| Formula | Symmetry | Method | Result |
|---|---|---|---|
| Ba1 Mn1 Te4 Y1 | P2_1/m | r²SCAN+rVV10 shifted to the HSE06 gap | long-wavelength limit of the optical refractive index n∞ 4.77; electronic dielectric constant 22.8; real refractive index (589 nm) 2.99; double refraction at long wavelengths 4.289; birefringence at 589 nm 1.793; threshold energy for direct absorption of 1 per micrometer 0.59 eV |
| BiAuO3 | Pnma | r²SCAN+rVV10 shifted to the HSE06 gap | long-wavelength limit of the optical refractive index n∞ 2.57; electronic dielectric constant 6.59; real refractive index (589 nm) 2.83; double refraction at long wavelengths 0.353; birefringence at 589 nm 0.528; threshold energy for direct absorption of 1 per micrometer 2.16 eV |
| C12H13N5O2 | P-1 | r²SCAN+rVV10 shifted to the HSE06 gap | long-wavelength limit of the optical refractive index n∞ 1.88; electronic dielectric constant 3.55; real refractive index (589 nm) 2.01; double refraction at long wavelengths 0.587; birefringence at 589 nm 0.725; Abbe number 7.2 |
| Br4 Cl2 In2 Nb1 | C2/m | r²SCAN+rVV10 shifted to the HSE06 gap | long-wavelength limit of the optical refractive index n∞ 2.27; electronic dielectric constant 5.16; real refractive index (589 nm) 2.40; double refraction at long wavelengths 0.053; birefringence at 589 nm 0.114; threshold energy for direct absorption of 1 per micrometer 1.56 eV |
| Rb2ZnP2Se6 | P-1 | r²SCAN+rVV10 shifted to the HSE06 gap | long-wavelength limit of the optical refractive index n∞ 2.31; electronic dielectric constant 5.33; real refractive index (589 nm) 2.46; double refraction at long wavelengths 0.202; birefringence at 589 nm 0.235; Abbe number 11 |
| Cs1 Li1 Se2 Sn1 | C2/m | r²SCAN+rVV10 shifted to the HSE06 gap | long-wavelength limit of the optical refractive index n∞ 2.27; electronic dielectric constant 5.15; real refractive index (589 nm) 2.49; double refraction at long wavelengths 0.116; birefringence at 589 nm 0.181; threshold energy for direct absorption of 1 per micrometer 1.97 eV |
| lithium vanadyl silicate | P4/nmm | r²SCAN+U shifted to the HSE06 gap | long-wavelength limit of the optical refractive index n∞ 1.79; electronic dielectric constant 3.21; real refractive index (589 nm) 1.82; double refraction at long wavelengths 0.116; birefringence at 589 nm 0.123; Abbe number 46 |
| Bi1 Br6 Cd1 Cs1 | P312 | r²SCAN shifted to the HSE06 gap + spin-orbit coupling | long-wavelength limit of the optical refractive index n∞ 1.95; electronic dielectric constant 3.79; real refractive index (589 nm) 2.06; double refraction at long wavelengths 0.030; birefringence at 589 nm 0.045; Abbe number 10 |
| KMg4AsP2 | P4/mmm | r²SCAN shifted to the HSE06 gap | long-wavelength limit of the optical refractive index n∞ 2.54; electronic dielectric constant 6.44; real refractive index (589 nm) 2.80; double refraction at long wavelengths 0.037; birefringence at 589 nm 0.057; threshold energy for direct absorption of 1 per micrometer 2.37 eV |
| K2SrCaF6 | P21/c | r²SCAN shifted to the HSE06 gap | long-wavelength limit of the optical refractive index n∞ 1.41; electronic dielectric constant 1.98; real refractive index (589 nm) 1.41; double refraction at long wavelengths 0.003; birefringence at 589 nm 0.003; Abbe number 100 |
| ytterbium thioaluminate | Cccm | r²SCAN shifted to the HSE06 gap | long-wavelength limit of the optical refractive index n∞ 2.11; electronic dielectric constant 4.47; real refractive index (589 nm) 2.18; double refraction at long wavelengths 0.036; birefringence at 589 nm 0.035; Abbe number 23 |
| Ba3 Ca1 N6 Re2 | P-3m1 | r²SCAN shifted to the HSE06 gap | long-wavelength limit of the optical refractive index n∞ 2.30; electronic dielectric constant 5.31; real refractive index (589 nm) 2.43; double refraction at long wavelengths 0.101; birefringence at 589 nm 0.080; threshold energy for direct absorption of 1 per micrometer 3.04 eV |